{"formula": "calcite-type FeBO3", "sg": "R-3c", "xc": "DFT (r2SCAN)", "volume of the conventional unit cell (hexagonal axes, 30 atoms) [Å³]": 267.9, "volume per atom [Å³]": 8.930}
{"formula": "Hg1 Pb1 S1 Te1", "sg": "P4/mmm", "xc": "DFT-PBEsol", "unit cell volume [Å³]": 107.7, "number of atoms in the cell": 4}